r2SCAN+rVV10 predicts that SnY6P2Te3 [C2/m] has an imaginary part of the dielectric constant due to interband transitions at 0.5 eV of 15, an imaginary part of the dielectric constant due to interband transitions at 0.75 eV of 7.0, an imaginary part of the dielectric constant due to interband transitions at 1 eV of 4.5, an imaginary part of the dielectric constant due to interband transitions at 1.25 eV of 6.3, an imaginary part of the dielectric constant due to interband transitions at 1.5 eV of 8.3 and an imaginary part of the dielectric constant due to interband transitions at 2 eV of 8.0.
DFT (r2SCAN) gives ZrHfCN [R3m] an imaginary part of the dielectric constant due to interband transitions at 0.5 eV of 2.9, an imaginary part of the dielectric constant due to interband transitions at 0.75 eV of 1.1, an imaginary part of the dielectric constant due to interband transitions at 1 eV of 4.5, an imaginary part of the dielectric constant due to interband transitions at 1.25 eV of 2.3, an imaginary part of the dielectric constant due to interband transitions at 1.5 eV of 2.4 and an imaginary part of the dielectric constant due to interband transitions at 2 eV of 3.0.
DFT (r2SCAN) gives the Ba-Ag-Ga compound Ba2Ag5Ga3 [P-4m2] an imaginary part of the dielectric constant due to interband transitions at 3 eV of 5.7 and an imaginary part of the dielectric constant due to interband transitions at 5 eV of 5.2.
DFT (r2SCAN) predicts that the Sc-Mg-Ir compound Sc5MgIr6 [Immm] has an imaginary part of the dielectric constant due to interband transitions at 3 eV of 7.0 and an imaginary part of the dielectric constant due to interband transitions at 5 eV of 18.
DFT (r2SCAN) gives the Mg-Au-Al compound Mg5Au6Al [Immm] an imaginary part of the dielectric constant due to interband transitions at 3 eV of 3.2 and an imaginary part of the dielectric constant due to interband transitions at 5 eV of 2.8.
DFT (r2SCAN) predicts that LaMgNi2 [P63/mmc] has an imaginary part of the dielectric constant due to interband transitions at 0.5 eV of 82, an imaginary part of the dielectric constant due to interband transitions at 0.75 eV of 40, an imaginary part of the dielectric constant due to interband transitions at 1 eV of 22, an imaginary part of the dielectric constant due to interband transitions at 1.25 eV of 21, an imaginary part of the dielectric constant due to interband transitions at 1.5 eV of 21 and an imaginary part of the dielectric constant due to interband transitions at 2 eV of 21.
DFT (r2SCAN) gives the Zr-Ir-Al compound ZrIr3Al2 [P4/mmm] an imaginary part of the dielectric constant due to interband transitions at 3 eV of 12 and an imaginary part of the dielectric constant due to interband transitions at 5 eV of 12.
DFT (r2SCAN) gives the Ca-Zn-Sn compound CaZn2Sn2 [P4/nmm] an imaginary part of the dielectric constant due to interband transitions at 0.5 eV of 36, an imaginary part of the dielectric constant due to interband transitions at 0.75 eV of 15, an imaginary part of the dielectric constant due to interband transitions at 1 eV of 11, an imaginary part of the dielectric constant due to interband transitions at 1.25 eV of 8.6, an imaginary part of the dielectric constant due to interband transitions at 1.5 eV of 16 and an imaginary part of the dielectric constant due to interband transitions at 2 eV of 28.
DFT (r2SCAN) predicts that the calcium magnesium silicide Ca7Mg6Si14 [P6/mmm] has an imaginary part of the dielectric constant due to interband transitions at 3 eV of 17 and an imaginary part of the dielectric constant due to interband transitions at 5 eV of 6.8.
DFT (r2SCAN) predicts that La2Pd6SiB [R-3m] has an imaginary part of the dielectric constant due to interband transitions at 0.5 eV of 44, an imaginary part of the dielectric constant due to interband transitions at 0.75 eV of 37, an imaginary part of the dielectric constant due to interband transitions at 1 eV of 36, an imaginary part of the dielectric constant due to interband transitions at 1.25 eV of 23, an imaginary part of the dielectric constant due to interband transitions at 1.5 eV of 19 and an imaginary part of the dielectric constant due to interband transitions at 2 eV of 16.
DFT (r2SCAN) gives the lanthanum rhodium antimonide La4RhSb [C2/c] an imaginary part of the dielectric constant due to interband transitions at 3 eV of 13 and an imaginary part of the dielectric constant due to interband transitions at 5 eV of 6.5.
DFT (r2SCAN) gives the scandium hafnium silicide Sc2HfSi2 [P4/mbm] an imaginary part of the dielectric constant due to interband transitions at 0.5 eV of 54, an imaginary part of the dielectric constant due to interband transitions at 0.75 eV of 43, an imaginary part of the dielectric constant due to interband transitions at 1 eV of 26, an imaginary part of the dielectric constant due to interband transitions at 1.25 eV of 19, an imaginary part of the dielectric constant due to interband transitions at 1.5 eV of 12 and an imaginary part of the dielectric constant due to interband transitions at 2 eV of 16.
DFT (r2SCAN) gives CaY2ScS4 [P2/m] an imaginary part of the dielectric constant due to interband transitions at 0.5 eV of 43, an imaginary part of the dielectric constant due to interband transitions at 0.75 eV of 12, an imaginary part of the dielectric constant due to interband transitions at 1 eV of 4.2, an imaginary part of the dielectric constant due to interband transitions at 1.25 eV of 2.5, an imaginary part of the dielectric constant due to interband transitions at 1.5 eV of 2.0 and an imaginary part of the dielectric constant due to interband transitions at 2 eV of 1.3.
DFT (r2SCAN) gives the Hf-Cu compound HfCu3 [Pmmn] an imaginary part of the dielectric constant due to interband transitions at 0.5 eV of 57, an imaginary part of the dielectric constant due to interband transitions at 0.75 eV of 40, an imaginary part of the dielectric constant due to interband transitions at 1 eV of 28, an imaginary part of the dielectric constant due to interband transitions at 1.25 eV of 23, an imaginary part of the dielectric constant due to interband transitions at 1.5 eV of 19 and an imaginary part of the dielectric constant due to interband transitions at 2 eV of 15.
DFT (r2SCAN) gives the Ca-Pd-Al compound CaPd2Al9 [I41/amd] an imaginary part of the dielectric constant due to interband transitions at 3 eV of 16 and an imaginary part of the dielectric constant due to interband transitions at 5 eV of 5.8.
DFT (r2SCAN) gives the yttrium iridium aluminum silicide Y2Ir4AlSi3 [P-4m2] an imaginary part of the dielectric constant due to interband transitions at 0.5 eV of 54, an imaginary part of the dielectric constant due to interband transitions at 0.75 eV of 31, an imaginary part of the dielectric constant due to interband transitions at 1 eV of 37, an imaginary part of the dielectric constant due to interband transitions at 1.25 eV of 19, an imaginary part of the dielectric constant due to interband transitions at 1.5 eV of 19 and an imaginary part of the dielectric constant due to interband transitions at 2 eV of 16.
DFT (r2SCAN) gives the Y-Mg-Zn compound YMg2Zn9 [R-3m] an imaginary part of the dielectric constant due to interband transitions at 0.5 eV of 80, an imaginary part of the dielectric constant due to interband transitions at 0.75 eV of 60, an imaginary part of the dielectric constant due to interband transitions at 1 eV of 42, an imaginary part of the dielectric constant due to interband transitions at 1.25 eV of 41, an imaginary part of the dielectric constant due to interband transitions at 1.5 eV of 37 and an imaginary part of the dielectric constant due to interband transitions at 2 eV of 33.
DFT (r2SCAN) predicts that the Ti-W-Ga compound Ti2WGa [P4/mmm] has an imaginary part of the dielectric constant due to interband transitions at 0.5 eV of 30, an imaginary part of the dielectric constant due to interband transitions at 0.75 eV of 28, an imaginary part of the dielectric constant due to interband transitions at 1 eV of 21, an imaginary part of the dielectric constant due to interband transitions at 1.25 eV of 19, an imaginary part of the dielectric constant due to interband transitions at 1.5 eV of 26 and an imaginary part of the dielectric constant due to interband transitions at 2 eV of 24.
r2SCAN+rVV10 predicts that the barium gold arsenide Ba2AuAs2 [C2/m] has an imaginary part of the dielectric constant due to interband transitions at 0.5 eV of 4.7, an imaginary part of the dielectric constant due to interband transitions at 0.75 eV of 3.6, an imaginary part of the dielectric constant due to interband transitions at 1 eV of 3.2, an imaginary part of the dielectric constant due to interband transitions at 1.25 eV of 6.1, an imaginary part of the dielectric constant due to interband transitions at 1.5 eV of 10 and an imaginary part of the dielectric constant due to interband transitions at 2 eV of 13.
DFT (r2SCAN) predicts that the palladium bismuth telluride Pd2BiTe [Pbcm] has an imaginary part of the dielectric constant due to interband transitions at 0.5 eV of 127, an imaginary part of the dielectric constant due to interband transitions at 0.75 eV of 85, an imaginary part of the dielectric constant due to interband transitions at 1 eV of 57, an imaginary part of the dielectric constant due to interband transitions at 1.25 eV of 37, an imaginary part of the dielectric constant due to interband transitions at 1.5 eV of 25 and an imaginary part of the dielectric constant due to interband transitions at 2 eV of 13.
DFT (r2SCAN) predicts that SrHfTaIr2 [I-4m2] has an imaginary part of the dielectric constant due to interband transitions at 3 eV of 10 and an imaginary part of the dielectric constant due to interband transitions at 5 eV of 9.7.
DFT (r2SCAN) gives the Hf-Pt-Zn compound HfPtZn [P-62m] an imaginary part of the dielectric constant due to interband transitions at 0.5 eV of 90, an imaginary part of the dielectric constant due to interband transitions at 0.75 eV of 54, an imaginary part of the dielectric constant due to interband transitions at 1 eV of 24, an imaginary part of the dielectric constant due to interband transitions at 1.25 eV of 17, an imaginary part of the dielectric constant due to interband transitions at 1.5 eV of 14 and an imaginary part of the dielectric constant due to interband transitions at 2 eV of 19.
DFT (r2SCAN) predicts that the La-Co-Ga compound La6CoGa2 [P-62m] has an imaginary part of the dielectric constant due to interband transitions at 3 eV of 11 and an imaginary part of the dielectric constant due to interband transitions at 5 eV of 5.1.
DFT (r2SCAN) predicts that TaNb2W2Mo4 [C2/m] has an imaginary part of the dielectric constant due to interband transitions at 0.5 eV of 54, an imaginary part of the dielectric constant due to interband transitions at 0.75 eV of 41, an imaginary part of the dielectric constant due to interband transitions at 1 eV of 33, an imaginary part of the dielectric constant due to interband transitions at 1.25 eV of 34, an imaginary part of the dielectric constant due to interband transitions at 1.5 eV of 31 and an imaginary part of the dielectric constant due to interband transitions at 2 eV of 25.